Calculated properties

DFT-r2SCAN gives Zn4Au3Cu4 (space group Immm, orthorhombic) a convex hull distance ΔE_hull of 72 meV per atom, an E_coh of 2.97 eV per atom, a density of states at the Fermi level of 0.24 per eV per atom, a γ_bare of 6.3 mJ/(mol K²), a ρ_calc of 11.96 g/cm^3 and a formation energy E_f calculated with spin–orbit coupling (SOC) of -0.094 eV per atom.
DFT-r2SCAN gives Ga3FeSc2 (space group P63/mmc, hexagonal) a convex hull distance ΔE_hull of 42 meV per atom, an E_coh of 4.05 eV per atom, a density of states at the Fermi level of 0.62 per eV per atom, a γ_bare of 8.70 mJ/(mol K²) and a ρ_calc of 5.96 g/cm^3.
DFT-r2SCAN predicts that PtPdHf (space group P-3m1, trigonal) has a convex hull distance ΔE_hull of 69 meV per atom, an E_coh of 6.37 eV per atom, a density of states at the Fermi level of 0.51 per eV per atom, a γ_bare of 3.63 mJ/(mol K²), a ρ_calc of 15.59 g/cm^3 and a formation energy E_f calculated with spin–orbit coupling (SOC) of -0.978 eV per atom.
DFT-r2SCAN predicts that AlAu2La (space group Pnma, orthorhombic) has a convex hull distance ΔE_hull of 65 meV per atom, an E_coh of 4.38 eV per atom, a density of states at the Fermi level of 0.61 per eV per atom, a γ_bare of 5.72 mJ/(mol K²), a ρ_calc of 10.69 g/cm^3 and a formation energy E_f calculated with spin–orbit coupling (SOC) of -0.812 eV per atom.
DFT-r2SCAN gives CuRh9Cr2 (space group P4/mmm, tetragonal) a convex hull distance ΔE_hull of 19 meV per atom, an E_coh of 5.07 eV per atom, a density of states at the Fermi level of 1.04 per eV per atom, a γ_bare of 29.4 mJ/(mol K²) and a ρ_calc of 11.25 g/cm^3.
DFT-r2SCAN predicts that TiNpLiS4 (space group Imma, orthorhombic) has a convex hull distance ΔE_hull of 52 meV per atom, an E_coh of 4.93 eV per atom, a density of states at the Fermi level of 0.26 per eV per atom, a γ_bare of 4.27 mJ/(mol K²), a ρ_calc of 4.50 g/cm^3 and a formation energy E_f calculated with spin–orbit coupling (SOC) of -1.712 eV per atom.
DFT-r2SCAN predicts that Pd6NiTi2 (space group Fmmm, orthorhombic) has a convex hull distance ΔE_hull of 51 meV per atom, an E_coh of 4.83 eV per atom, a density of states at the Fermi level of 0.30 per eV per atom, a γ_bare of 6.39 mJ/(mol K²) and a ρ_calc of 10.07 g/cm^3.
DFT-r2SCAN predicts that FeNb2Ta5 (space group Pbam, orthorhombic) has a convex hull distance ΔE_hull of 57 meV per atom, an E_coh of 7.14 eV per atom, a density of states at the Fermi level of 0.93 per eV per atom, a γ_bare of 17.60 mJ/(mol K²), a ρ_calc of 13.84 g/cm^3 and a formation energy E_f calculated with spin–orbit coupling (SOC) of 0.023 eV per atom.
DFT-r2SCAN gives Zn12Ag6Mg (space group R-3m, rhombohedral) a convex hull distance ΔE_hull of 48 meV per atom, an E_coh of 1.95 eV per atom, a density of states at the Fermi level of 0.21 per eV per atom, a γ_bare of 9.7 mJ/(mol K²) and a ρ_calc of 8.14 g/cm^3.
DFT-r2SCAN gives ReDy2C2 (space group Pnma, orthorhombic) (remark: 4f levels left out) a convex hull distance ΔE_hull of 0.0 meV per atom, a density of states at the Fermi level of 0.37 per eV per atom, a γ_bare of 4.35 mJ/(mol K²), a ρ_calc of 10.8 g/cm^3 and a formation energy E_f calculated with spin–orbit coupling (SOC) of -0.560 eV per atom.
DFT-r2SCAN gives Zn2AuMg (space group I-4m2, tetragonal) a convex hull distance ΔE_hull of 60 meV per atom, an E_coh of 2.28 eV per atom, a density of states at the Fermi level of 0.22 per eV per atom, a γ_bare of 2.08 mJ/(mol K²), a ρ_calc of 9.20 g/cm^3 and a formation energy E_f calculated with spin–orbit coupling (SOC) of -0.268 eV per atom.
DFT-r2SCAN gives Ru2Zr13 (space group P-1, triclinic) a convex hull distance ΔE_hull of 91 meV per atom, an E_coh of 5.87 eV per atom, a density of states at the Fermi level of 1.01 per eV per atom, a γ_bare of 35.9 mJ/(mol K²) and a ρ_calc of 6.95 g/cm^3.
r2SCAN+rVV10 predicts that Rb3Pa3US8 (space group R-3m) has a convex hull distance ΔE_hull of 58 meV per atom, an E_coh of 5.34 eV per atom, a density of states at the Fermi level of 0.49 per eV per atom, a γ_bare of 17.1 mJ/(mol K²), a ρ_calc of 5.48 g/cm^3 and a formation energy E_f calculated with spin–orbit coupling (SOC) of -1.750 eV per atom.
DFT-r2SCAN predicts that Au4LaCa (space group I-4m2, tetragonal) has a convex hull distance ΔE_hull of 58 meV per atom, an E_coh of 4.05 eV per atom, a density of states at the Fermi level of 0.41 per eV per atom, a γ_bare of 5.76 mJ/(mol K²), a ρ_calc of 10.87 g/cm^3 and a formation energy E_f calculated with spin–orbit coupling (SOC) of -0.773 eV per atom.
DFT-r2SCAN gives AgNi2Sc (space group P4/mmm, tetragonal) a convex hull distance ΔE_hull of 140 meV per atom, an E_coh of 4.28 eV per atom, a density of states at the Fermi level of 0.28 per eV per atom, a γ_bare of 2.64 mJ/(mol K²) and a ρ_calc of 7.95 g/cm^3.
DFT-r2SCAN gives Zn10Au2Ca (space group Fmmm, orthorhombic) a convex hull distance ΔE_hull of 78 meV per atom, an E_coh of 2.01 eV per atom, a density of states at the Fermi level of 0.33 per eV per atom, a γ_bare of 10.0 mJ/(mol K²), a ρ_calc of 8.55 g/cm^3 and a formation energy E_f calculated with spin–orbit coupling (SOC) of -0.199 eV per atom.
DFT-r2SCAN predicts that Zn7Au4Sr3 (space group C2/m, monoclinic) has a convex hull distance ΔE_hull of 31 meV per atom, an E_coh of 2.57 eV per atom, a density of states at the Fermi level of 0.38 per eV per atom, a γ_bare of 12.7 mJ/(mol K²), a ρ_calc of 8.63 g/cm^3 and a formation energy E_f calculated with spin–orbit coupling (SOC) of -0.481 eV per atom.
DFT-r2SCAN predicts that AuPt2Sr8 (space group C2/m, monoclinic) has a convex hull distance ΔE_hull of 34 meV per atom, an E_coh of 3.19 eV per atom, a density of states at the Fermi level of 0.63 per eV per atom, a γ_bare of 16.3 mJ/(mol K²), a ρ_calc of 4.75 g/cm^3 and a formation energy E_f calculated with spin–orbit coupling (SOC) of -0.519 eV per atom.
r2SCAN+rVV10 gives Tl2Cu3AsF12 (space group R-3m, rhombohedral) a convex hull distance ΔE_hull of 69 meV per atom, an E_coh of 3.70 eV per atom, a density of states at the Fermi level of 0.39 per eV per atom, a γ_bare of 16.4 mJ/(mol K²), a ρ_calc of 5.37 g/cm^3 and a formation energy E_f calculated with spin–orbit coupling (SOC) of -1.962 eV per atom.
DFT-r2SCAN gives Ti2HfN4 (space group Cmcm, orthorhombic) a convex hull distance ΔE_hull of 27 meV per atom, an E_coh of 6.72 eV per atom, a density of states at the Fermi level of 0.06 per eV per atom, a γ_bare of 0.91 mJ/(mol K²), a ρ_calc of 7.62 g/cm^3 and a formation energy E_f calculated with spin–orbit coupling (SOC) of -1.734 eV per atom.
DFT-r2SCAN gives LaScIr2Ga2 (space group P-3m1) a convex hull distance ΔE_hull of 48 meV per atom, an E_coh of 5.53 eV per atom, a density of states at the Fermi level of 0.74 per eV per atom, a γ_bare of 10.38 mJ/(mol K²), a ρ_calc of 10.01 g/cm^3 and a formation energy E_f calculated with spin–orbit coupling (SOC) of -0.873 eV per atom.
DFT-r2SCAN gives Rh3IrCu (space group P-1) a convex hull distance ΔE_hull of 47 meV per atom, an E_coh of 5.44 eV per atom, a density of states at the Fermi level of 1.09 per eV per atom, a γ_bare of 12.85 mJ/(mol K²), a ρ_calc of 13.91 g/cm^3 and a formation energy E_f calculated with spin–orbit coupling (SOC) of 0.023 eV per atom.
DFT-r2SCAN gives GaCaGe (space group C2/m, monoclinic) a convex hull distance ΔE_hull of 75 meV per atom, an E_coh of 3.48 eV per atom, a density of states at the Fermi level of 0.23 per eV per atom, a γ_bare of 1.59 mJ/(mol K²) and a ρ_calc of 4.68 g/cm^3.
DFT-r2SCAN gives IrOs2Nb (space group P4/mmm, tetragonal) a convex hull distance ΔE_hull of 24 meV per atom, an E_coh of 7.75 eV per atom, a density of states at the Fermi level of 0.81 per eV per atom, a γ_bare of 7.64 mJ/(mol K²), a ρ_calc of 18.6 g/cm^3 and a formation energy E_f calculated with spin–orbit coupling (SOC) of -0.308 eV per atom.